DFT results

Q: What does HSE06 hybrid DFT give for AgInTeSe (I2$_1$2$_1$2$_1$)?
A: The unit cell volume (Z = 4) is 498.8 Å³.

Task: estimate the MS1 result for the Ca-Zn-Ag-In compound CaZnAgIn (F$\bar{4}$3m).
Answer: unit cell volume 337.4 Å³, number of atoms in the cell 16 and volume per atom 21.09 Å³

Task: estimate the r2SCAN meta-GGA result for cubic antiperovskite Ca$_3$NBi.
Answer: conventional cell volume (Z = 1) 117.3 Å³

Q: What does r2SCAN meta-GGA give for Cd$_3$Al$_7$B$_{12}$ (cadmium aluminum boride) (P3m1)?
A: The volume of the conventional unit cell (Z = 2) is 469.9 Å³.

Task: estimate the DFT (PBEsol) result for ZrHf$_2$O$_6$ (zirconium hafnium oxide) (C222).
Answer: unit-cell volume (18 atoms) 445.7 Å³ and volume per atom 24.76 Å³

Q: What does DFT (PBEsol) give for SrRhBi (P21/m)?
A: The cell volume V is 173.7 Å³ and the number of atoms in the cell is 6.

Task: estimate the HSE06 hybrid DFT result for Ga$_3$AlAsN$_3$ (Pm).
Answer: volume of the unit cell 109.6 Å³, number of atoms in the cell 8 and volume per atom 13.70 Å³

Task: estimate the PBE0 result for chalcocyanite (CuSO$_4$).
Answer: cell volume 278.2 Å³ and number of atoms in the cell 24

Q: What does DFT (PBEsol) give for ZrW$_2$TiSi$_4$ (zirconium tungsten titanium silicide) (Pm)?
A: The cell volume (8 atoms) is 118.6 Å³.

Q: What does r2SCAN+D3(BJ) give for AsSeCl (P3m1)?
A: The unit cell volume is 71.83 Å³ and the number of formula units Z is 1.

Q: What does DFT (PBEsol) give for Hf$_3$CN$_2$ (P$\bar{3}$m1)?
A: The cell volume (Z = 1) is 70.11 Å³.

Q: What does MACE-MPA-0 (machine-learned potential) give for SrPbHfTiO$_6$ (Pmmm)?
A: The volume of the unit cell (10 atoms) is 133.4 Å³ and the volume per atom is 13.34 Å³.

Task: estimate the r2SCAN meta-GGA result for the Fe-Ir compound Fe$_3$Ir (Pmmn) (remark: doubtful: it relaxed to a cell whose proportions differ from the given one's by over 8%).
Answer: cell volume (Z = 2) 103.7 Å³

Q: What does rev-vdW-DF2 give for La$_2$SBr$_2$ (R$\bar{3}$m)?
A: The cell volume (hexagonal axes) is 451.4 Å³ and the number of formula units Z is 3.

Q: What does PET-OMat-S (machine-learned potential) give for LaCoIrGe2 (I-4m2)?
A: The volume of the conventional unit cell is 182.5 Å³ and the number of formula units Z is 2.

Q: What does r2SCAN+rVV10 give for Cs$_2$Li$_2$GeS$_4$ (P$\bar{1}$)?
A: The unit cell volume (18 atoms) is 477.5 Å³.